Calculated properties

Hf5Si3 on Si(001), with segregated In / r2SCAN meta-GGA / interfacial energy 0.95 J m⁻²
CoGeS3 (I4_1/amd, tetragonal) / r2SCAN meta-GGA / incompressibility 22 GPa
Al2PbBr6 (R3, rhombohedral), on the lattice of Ga2PbBr6 / HSEsol / theoretical smallest valence-to-conduction band gap at the same k-point 3.343 eV
Cs3NbF6 (P-1, triclinic) / r2SCAN meta-GGA / volume per atom 22 Å³ per atom
TlCuMnCl6 (C2, monoclinic) / r2SCAN+U+rVV10 / E_above_hull 81 meV per atom / density 3.77 g cm⁻³ / SOC-corrected formation energy -1.024 eV/atom
Na3P3O6N3H3·H2O (C2, monoclinic) / r2SCAN meta-GGA / band center of the strongest IR absorption 3296 cm-1 / intensity of the strongest IR band 1402 km/mol / total infrared intensity 13687 km/mol / highest polar LO phonon frequency 3434 cm-1
CsRbHfO3 (C2/c, monoclinic) / r2SCAN meta-GGA / E_above_hull 19 meV per atom / cohesion energy 5.40 eV/atom / density 5.80 g cm⁻³ / SOC-corrected formation energy -2.683 eV/atom
Li3VCl6 (C2, monoclinic) / r2SCAN+U / m(V) 1.76 Bohr magnetons
SrIrGe3 (I4mm, tetragonal) / PBEsol+SOC / a-axis resistivity at 300 K 34 uOhm cm / c-axis resistivity at 300 K 22 uOhm cm
Sr3In4Sn4 (Immm, orthorhombic) / r2SCAN meta-GGA / unscreened Drude plasma frequency ħω_p 3.91 eV / lowest of the three principal unscreened plasma energies 2.79 eV / ħω of the lowest plasmon 11.24 eV / −Re(ε)/Im(ε) at a wavelength of 633 nm 0.23 / percentage of solar radiation absorbed by an opaque slab 37 % / luminous transmittance T_lum for a 10 nm thin film 21 %
BaP4Te2 (Pnma), interstitial H / HSE06 hybrid DFT (remark: further charges may be stable) / ε(+1/-1) − E_v 0.99 eV / E_c − ε(+1/-1) 0.71 eV
Ag2HgSnS2Te2 (Fmm2, orthorhombic) / rVV10 / enthalpy of formation -0.2 eV/atom